Calculated properties

compound, symmetry, theory, largest on-site spin moment (sphere-integrated) [μB]
Mn1 Pt12 Ti3, No. 123, r²SCAN, 4.23